Compound	Space group	Functional	Result
Ga3AgY2	Cm	DFT (r2SCAN)	Bader volume averaged over Y sites 16.6 Å^3; Bader volume averaged over Ag sites 23.7 Å^3; Bader volume averaged over Ga sites 22.2 Å^3
Ga2MoO10Se2	Pnma	DFT (r2SCAN)	Bader volume averaged over Ga sites 7.0 Å^3; Bader volume averaged over Mo sites 10.0 Å^3; Bader volume averaged over Se sites 15.2 Å^3; Bader volume averaged over O sites 14.3 Å^3
AgScY2	Imm2	DFT (r2SCAN)	Bader volume averaged over Y sites 22.0 Å^3; Bader volume averaged over Sc sites 21.7 Å^3; Bader volume averaged over Ag sites 36.1 Å^3
Ni3Ir2Cu	Fddd	DFT (r2SCAN)	Bader volume averaged over Ni sites 10.1 Å^3; Bader volume averaged over Ir sites 15.9 Å^3; Bader volume averaged over Cu sites 10.2 Å^3
BaGeB2S6	P1	DFT (r2SCAN)	Bader volume averaged over Ba sites 26.5 Å^3; Bader volume averaged over Ge sites 12.9 Å^3; Bader volume averaged over B sites 3.9 Å^3; Bader volume averaged over S sites 25.2 Å^3
KCs4F5	I4/m	DFT (r2SCAN)	Bader volume averaged over Cs sites 35.5 Å^3; Bader volume averaged over K sites 21.3 Å^3; Bader volume averaged over F sites 18.4 Å^3
In3Sr2Ge2	C2/m	DFT (r2SCAN)	Bader volume averaged over Sr sites 20.1 Å^3; Bader volume averaged over In sites 29.7 Å^3; Bader volume averaged over Ge sites 29.7 Å^3
YAgNa2I6	R3	r2SCAN+rVV10	Bader volume averaged over Na sites 9.9 Å^3; Bader volume averaged over Ag sites 27.4 Å^3; Bader volume averaged over Y sites 16.0 Å^3; Bader volume averaged over I sites 51.7 Å^3
AuZn6Ga2	Immm	DFT (r2SCAN)	Bader volume averaged over Au sites 24.2 Å^3; Bader volume averaged over Zn sites 16.0 Å^3; Bader volume averaged over Ga sites 18.5 Å^3
Au4Pd7Zr	P-1	DFT (r2SCAN)	Bader volume averaged over Zr sites 12.3 Å^3; Bader volume averaged over Pd sites 15.8 Å^3; Bader volume averaged over Au sites 17.6 Å^3
Ir2CoTe6	C2/m	DFT (r2SCAN)	Bader volume averaged over Co sites 12.8 Å^3; Bader volume averaged over Ir sites 20.4 Å^3; Bader volume averaged over Te sites 26.5 Å^3
Fr2VOF4·H2O	C2/c	r2SCAN+U	Bader volume averaged over Fr sites 38.6 Å^3; Bader volume averaged over V sites 7.1 Å^3; Bader volume averaged over O sites 17.0 Å^3; Bader volume averaged over H sites 1.6 Å^3; Bader volume averaged over F sites 15.4 Å^3
C8H3BrO4Zn	P21/c	r2SCAN+rVV10	Bader volume averaged over Zn sites 11.0 Å^3; Bader volume averaged over H sites 6.3 Å^3; Bader volume averaged over C sites 9.0 Å^3; Bader volume averaged over O sites 15.5 Å^3; Bader volume averaged over Br sites 36.2 Å^3
WYSrBaO6	P2	r2SCAN+U	Bader volume averaged over Ba sites 22.3 Å^3; Bader volume averaged over Sr sites 17.2 Å^3; Bader volume averaged over Y sites 11.9 Å^3; Bader volume averaged over W sites 9.5 Å^3; Bader volume averaged over O sites 14.0 Å^3
C3H14FGe2InN2O7	P-1	r2SCAN+rVV10	Bader volume averaged over F sites 16.5 Å^3
FeCe2O5	Pnma	r2SCAN+U	Bader volume averaged over Ce sites 16.6 Å^3; Bader volume averaged over Fe sites 9.2 Å^3; Bader volume averaged over O sites 14.6 Å^3
Ca4HgCl8	C2/m	r2SCAN+rVV10	Bader volume averaged over Ca sites 13.1 Å^3; Bader volume averaged over Hg sites 48.6 Å^3; Bader volume averaged over Cl sites 34.4 Å^3
AuAgCaBa	Amm2	DFT (r2SCAN)	Bader volume averaged over Ba sites 29.7 Å^3; Bader volume averaged over Ca sites 17.5 Å^3; Bader volume averaged over Ag sites 35.1 Å^3; Bader volume averaged over Au sites 39.8 Å^3
CrZr5Sb2	I4/mcm	DFT (r2SCAN)	Bader volume averaged over Zr sites 18.0 Å^3; Bader volume averaged over Cr sites 21.4 Å^3; Bader volume averaged over Sb sites 30.9 Å^3
PuTe	Pm-3m	r2SCAN+rVV10	Bader volume averaged over Pu sites 23.6 Å^3; Bader volume averaged over Te sites 31.6 Å^3
C8H24MnN2Se10Sn4	I-4	r2SCAN+rVV10	Bader volume averaged over N sites 7.3 Å^3; Bader volume averaged over H sites 6.3 Å^3; Bader volume averaged over Mn sites 15.8 Å^3; Bader volume averaged over Sn sites 21.0 Å^3; Bader volume averaged over C sites 9.3 Å^3; Bader volume averaged over Se sites 39.9 Å^3
Zn2Mg7	P-3m1	DFT (r2SCAN)	Bader volume averaged over Zn sites 42.4 Å^3
H3TeSBr3	P1	r2SCAN+rVV10	Bader volume averaged over H sites 5.0 Å^3; Bader volume averaged over Te sites 31.8 Å^3; Bader volume averaged over S sites 25.2 Å^3; Bader volume averaged over Br sites 36.7 Å^3
RbGaMo2O8	P-3m1	DFT (r2SCAN)	Bader volume averaged over Rb sites 25.5 Å^3; Bader volume averaged over Ga sites 6.7 Å^3; Bader volume averaged over Mo sites 11.6 Å^3; Bader volume averaged over O sites 17.8 Å^3
Np2SrN4	Cmcm	DFT (r2SCAN)	Bader volume averaged over Sr sites 16.6 Å^3; Bader volume averaged over Np sites 16.5 Å^3; Bader volume averaged over N sites 14.5 Å^3
SrPdP2O8	C2/c	DFT (r2SCAN)	Bader volume averaged over Sr sites 17.5 Å^3; Bader volume averaged over Pd sites 10.6 Å^3; Bader volume averaged over P sites 2.9 Å^3; Bader volume averaged over O sites 14.7 Å^3
In4IrNiY2	Amm2	DFT (r2SCAN)	Bader volume averaged over Y sites 16.6 Å^3; Bader volume averaged over Ni sites 18.3 Å^3; Bader volume averaged over Ir sites 26.4 Å^3; Bader volume averaged over In sites 23.0 Å^3
In2Au2Sr	Pnma	DFT (r2SCAN)	Bader volume averaged over Sr sites 20.1 Å^3; Bader volume averaged over Au sites 29.4 Å^3; Bader volume averaged over In sites 22.6 Å^3
PtPdMnMg	I-4m2	DFT (r2SCAN)	Bader volume averaged over Mg sites 5.2 Å^3; Bader volume averaged over Mn sites 11.5 Å^3; Bader volume averaged over Pd sites 19.8 Å^3; Bader volume averaged over Pt sites 24.3 Å^3
Cu3Sr	Pmmn	DFT (r2SCAN)	Bader volume averaged over Sr sites 21.1 Å^3; Bader volume averaged over Cu sites 19.1 Å^3
IrFeYGe2	I-4m2	DFT (r2SCAN)	Bader volume averaged over Y sites 15.3 Å^3; Bader volume averaged over Fe sites 12.7 Å^3; Bader volume averaged over Ir sites 22.1 Å^3; Bader volume averaged over Ge sites 17.8 Å^3
Ti6MoAl5	Cmmm	DFT (r2SCAN)	Bader volume averaged over Ti sites 12.4 Å^3; Bader volume averaged over Mo sites 22.6 Å^3; Bader volume averaged over Al sites 18.9 Å^3